{"compound": "RbAgPuS3", "space_group": "Cmcm", "method": "r2SCAN+rVV10", "m_e* [m_e]": 7.50}
{"compound": "ordered Ge0.75Si0.25", "space_group": "No. 115", "system": "under an applied pressure of 8 GPa", "method": "LAK", "remark": "doubtful", "m_e* [m_e]": 0.26}
{"compound": "PbMn3(CO3)4", "space_group": "R32", "method": "r2SCAN+U", "m_e* [m_e]": 3.40}
{"compound": "Ge2Se3S", "space_group": "Cm", "method": "r2SCAN+rVV10", "m_e* [m_e]": 0.53}